Compound & Space group & Functional & Remark & Result \\
\hline
TiNbN2 & Pmm2 & rev-vdW-DF2 & - & unit-cell volume 41.54 Å³; number of formula units Z 1 \\
diphosphorus trisulfide & Pnn2 & r2SCAN+rVV10 & - & volume of the conventional unit cell (20 atoms) 458.0 Å³ \\
VFe & Imma & LDA & doubtful & volume of the unit cell (8 atoms) 88.33 Å³; volume per atom 11.04 Å³ \\
NbPdCu4 & F-43m & HSE06 & - & unit cell volume 313.7 Å³; number of atoms in the cell 24 \\